First-principles data

## melt-quenched amorphous ZnSnO3, vacancy on the Sn site (V_{Sn}), site-to-site average
DFT-HSE06 results
remark: this method failed its lab check; a learned potential made the glass
transition level above valence band (-2/-3): 2.14 eV
transition level below conduction band (-2/-3): 0.36 eV
transition level above valence band (-3/-4): 1.67 eV
transition level below conduction band (-3/-4): 0.83 eV
transition level above valence band (-2/-4): 1.91 eV
transition level below conduction band (-2/-4): 0.60 eV

## Cu2HgIn2S5 (space group Cm), Mg on In's site, site 2a at 0.79 0 0.81
DFT-HSE06 results
transition level above valence band (0/-1): 0.03 eV
transition level below conduction band (0/-1): 0.72 eV

## Ga4SnSb2Se (space group #121), Se on the Sb site (Se_{Sb})
DFT-HSE06 results
transition level above valence band (+1/0): 0.67 eV
transition level below conduction band (+1/0): 0.00 eV

## Mg4CdS5 (space group #119), H in an interstitial position (H_{i})
r2SCAN with HSE06 band edges results
transition level above valence band (+1/-1): 2.26 eV
transition level below conduction band (+1/-1): 1.48 eV

## Ba3SrO4 (space group #65), vacancy on the O sublattice (V_{O}), 4i position, fractional coordinates 0, 0.26, 0
r2SCAN with HSE06 band edges results
remark: further charges may be stable
transition level above valence band (+2/+1): 2.40 eV
transition level below conduction band (+2/+1): 1.00 eV

## Lu3Ga5O12 garnet, substitutional Mg impurity at the Lu site (Mg_{Lu})
DD-RSH-CAM results
remark: further charges may be stable
transition level above valence band (0/-1): 2.09 eV
transition level below conduction band (0/-1): 4.56 eV

## SrLaAgSe2S (space group #63), substitutional N impurity at the Se site (N_{Se})
DFT-HSE06 results
remark: further charges may be stable
transition level above valence band (0/-1): 0.45 eV
transition level below conduction band (0/-1): 1.86 eV

## BiScO3 (space group R3c), Pb on Bi's site
DFT-HSE06 results
transition level above valence band (+1/-1): 1.23 eV
transition level below conduction band (+1/-1): 3.06 eV

## h-BN (space group P63/mmc), Mg on B's site next to a vacancy of B
DFT-HSE06 results
remark: Mg_B–v_B(-2) may not be converged; Mg_B–v_B(-3) may not be converged; Mg_B–v_B can rearrange into a lower defect
transition level above valence band (-2/-3): 4.90 eV
transition level below conduction band (-2/-3): 0.65 eV

## La2Zn2O5 (space group #62), O self-interstitial (O_{i})
DFT-HSE06 results
remark: further charges may be stable
transition level above valence band (0/-2): 0.35 eV
transition level below conduction band (0/-2): 3.05 eV

## BaSb2F12 (space group P-1), interstitial H
DD-RSH-CAM results
transition level above valence band (+1/-1): 8.56 eV
transition level below conduction band (+1/-1): 3.12 eV

## rhombohedral DyOF, Dy self-interstitial (Dy_{i})
DD-RSH-CAM results
remark: 4f levels left out
transition level above valence band (+3/+2): 5.39 eV
transition level below conduction band (+3/+2): 3.10 eV
transition level above valence band (+2/+1): 5.85 eV
transition level below conduction band (+2/+1): 2.65 eV
transition level above valence band (+1/0): 6.87 eV
transition level below conduction band (+1/0): 1.63 eV

## BaInGaF6 (space group #156), H in an interstitial position (H_{i})
DFT-HSE06 results
transition level above valence band (+1/-1): 2.36 eV
transition level below conduction band (+1/-1): 2.45 eV

## LaAgOTe (space group P4/nmm), Mg on La's site
r2SCAN with HSE06 band edges results
transition level above valence band (0/-1): 0.03 eV
transition level below conduction band (0/-1): 2.37 eV

## baddeleyite (ZrO2), F-vacancy pair (F_{O}–V_{O})
DFT-HSE06 results
transition level above valence band (0/-1): 5.05 eV
transition level below conduction band (0/-1): 0.15 eV

## β-KBH4, vacancy on the H sublattice (V_{H})
DFT-HSE06 results
transition level above valence band (+1/0): 3.42 eV
transition level below conduction band (+1/0): 3.99 eV
transition level above valence band (0/-1): 6.18 eV
transition level below conduction band (0/-1): 1.22 eV

## Mg4TeSe3 (space group #160), Se on the Te site (Se_{Te})
DD-RSH-CAM results
transition level above valence band (+1/0): 0.06 eV
transition level below conduction band (+1/0): 3.17 eV

## NbRuSb half-Heusler, substitutional Se impurity at the Sb site (Se_{Sb})
DD-RSH-CAM results
remark: further charges may be stable
transition level above valence band (+1/0): 0.82 eV
transition level below conduction band (+1/0): 0.00 eV

## BaAgSeF (space group P4/nmm), F vacancy
DD-RSH-CAM results
transition level above valence band (+1/0): 2.59 eV
transition level below conduction band (+1/0): 0.43 eV

## α-Al2O3 (space group #167), Si-Ti pair (Si_{Al}–Ti_{Al})
DFT-r2SCAN results
transition level above valence band (+2/+1): 3.13 eV
transition level above valence band (+1/0): 5.08 eV
transition level above valence band (0/-1): 6.24 eV
transition level above valence band (-1/-2): 6.60 eV
transition level above valence band (-2/-3): 7.14 eV
transition level above valence band (-3/-4): 7.24 eV

## α-quartz GeO2, N-N pair (N_{O}–N_{O})
PBE0 results
remark: the host may rearrange around N_O–N_O(+2)
transition level above valence band (+2/+1): 2.06 eV

## KAg5S3 (space group #190), vacancy on the S sublattice (V_{S}), 6h position, fractional coordinates 0.09, 0.87, 0.25
DD-RSH-CAM results
remark: further charges may be stable
transition level above valence band (+2/+1): 0.04 eV
transition level below conduction band (+2/+1): 1.77 eV
transition level above valence band (+1/0): 0.62 eV
transition level below conduction band (+1/0): 1.19 eV

## brannerite-type CdV2O6, O self-interstitial (O_{i})
DFT-HSE06 results
transition level above valence band (+1/0): 1.36 eV
transition level below conduction band (+1/0): 2.33 eV
transition level above valence band (0/-2): 2.97 eV
transition level below conduction band (0/-2): 0.71 eV

## 8H-ZnS (space group #186), Zn self-interstitial (Zn_{i})
DFT-HSE06 results
remark: further charges may be stable
transition level above valence band (+2/+1): 2.34 eV
transition level below conduction band (+2/+1): 1.05 eV
transition level above valence band (+1/0): 2.45 eV
transition level below conduction band (+1/0): 0.93 eV

## melt-quenched amorphous La2Si2O7, substitutional Yb impurity at the La site (Yb_{La}), site-to-site average
DFT-HSE06 results
remark: this method failed its lab check; a learned potential made the glass
transition level above valence band (0/-1): 4.21 eV
transition level below conduction band (0/-1): 1.63 eV

## HgCd2Te3 (space group Cmc21), Te on Hg's site
r2SCAN+rVV10 with HSE06 band edges results
transition level above valence band (+2/+1): 0.03 eV
transition level below conduction band (+2/+1): 1.03 eV
transition level above valence band (+1/0): 0.25 eV
transition level below conduction band (+1/0): 0.81 eV
transition level above valence band (0/-2): 1.04 eV
transition level below conduction band (0/-2): 0.02 eV

## BaIn2O4 (space group #14), substitutional N impurity at the O site (N_{O}), Wyckoff 4e, x = 0.46, y = 0.6, z = 0.19
r2SCAN with HSE06 band edges results
transition level above valence band (0/-1): 1.60 eV
transition level below conduction band (0/-1): 1.11 eV

## Cu2CdGeTeSe3 (space group #8), substitutional F impurity at the Te site (F_{Te})
r2SCAN+rVV10 with HSE06 band edges results
transition level above valence band (+1/-1): 0.57 eV
transition level below conduction band (+1/-1): 0.22 eV

## rutile TiO2, substitutional Au impurity at the Ti site (Au_{Ti})
DD-RSH-CAM results
remark: further charges may be stable
transition level above valence band (+1/-1): 1.79 eV
transition level below conduction band (+1/-1): 2.28 eV
transition level above valence band (-1/-2): 2.39 eV
transition level below conduction band (-1/-2): 1.68 eV
transition level above valence band (-2/-3): 2.84 eV
transition level below conduction band (-2/-3): 1.23 eV

## alpha-quartz SiO2 (space group #154), Ga-Mg pair (Ga_{Si}–Mg_{Si})
DFT-HSE06 results
transition level above valence band (0/-1): 2.62 eV
transition level below conduction band (0/-1): 5.16 eV
transition level above valence band (-1/-2): 3.46 eV
transition level below conduction band (-1/-2): 4.32 eV

## Ba3Sn2P4 (space group P21/c), Sn vacancy, site 4e at 0.35 0.62 0.41
DFT-HSE06 results
transition level above valence band (-3/-4): 1.33 eV
transition level below conduction band (-3/-4): 0.02 eV

## 3R-AgInO2, Ag self-interstitial (Ag_{i})
r2SCAN with HSE06 band edges results
transition level above valence band (+1/0): 1.56 eV
transition level below conduction band (+1/0): 0.06 eV